First-principles data

[DFT (r2SCAN)] Hf6NiRh5 [Immm]: maximum ρλ over the transport axes = 16.8 ×10⁻¹⁶ Ω m²